- Mn5C2 (No. 15): r²SCAN conventional cell volume 245.9 Å³, number of atoms in the cell 28
- ScNiAlN (No. 129): r²SCAN unit cell volume 102.5 Å³, number of formula units Z 2, volume per atom 12.81 Å³
- Ba2Mg3CdGe4 (No. 21): GGA-PBEsol unit cell volume (20 atoms) 482.6 Å³
- half-Heusler LiGaSi: LDA volume of the conventional unit cell 189.7 Å³, number of formula units Z 4, volume per atom 15.81 Å³
- MnRhAl2 (No. 123): r²SCAN volume of the unit cell 53.64 Å³, number of atoms in the cell 4
- HoICl2 (No. 12): r2SCAN+rVV10 unit cell volume (16 atoms) 539.2 Å³, volume per atom 33.70 Å³
- RbBaTaS4 (No. 62): r2SCAN+rVV10 volume of the conventional unit cell (Z = 4) 816.8 Å³
- LuScO2I2 (Pma2): optB86b-vdW volume of the conventional unit cell (12 atoms) 271.0 Å³
- Sr2IrSnN2 (No. 47): r²SCAN unit cell volume 118.0 Å³, number of atoms in the cell 6, volume per atom 19.66 Å³
- La2PtNi3 (No. 166): GGA-PBEsol volume of the conventional unit cell (hexagonal axes, Z = 3) 302.0 Å³
- CdHgS2 (No. 156): LDA volume of the conventional unit cell 193.8 Å³, number of formula units Z 2, volume per atom 24.22 Å³
- CaMg2Cu9 (P63/mmc): r²SCAN unit cell volume 344.2 Å³, number of formula units Z 2
- MgZn2-type ScOs2: B3LYP conventional cell volume 203.0 Å³, number of atoms in the cell 12
- Na3AgBr4 (No. 221): GGA-PBEsol unit cell volume 198.5 Å³, number of formula units Z 1
- K2H2Se (No. 15): PBEsol+SOC unit cell volume 442.3 Å³, number of atoms in the cell 20
- Mg4Pt2InAl (No. 187): SG4 unit cell volume 148.1 Å³, number of formula units Z 1